Task: estimate the r2SCAN+rVV10 result for LaAsTe (space group Pnma).
Answer: average self-force constant of La 117 N/m, average self-force constant of As 92 N/m and average self-force constant of Te 86 N/m

Task: estimate the DFT (r2SCAN) result for InAlO3 (space group P63/mmc).
Answer: average self-force constant of In 293 N/m, average self-force constant of Al 313 N/m and average self-force constant of O 234 N/m